Simulation summary

formula, symmetry, functional, static refractive index n(0), ε_inf, real refractive index (589 nm), birefringence in the long-wavelength limit, Δn at 589 nm, direct absorption onset at α = 1 μm⁻¹ [eV]
YCoS3, "Pnma, orthorhombic", r²SCAN shifted to the HSE06 gap, 3.67, 13.5, 3.71, 0.609, 0.189, 1.15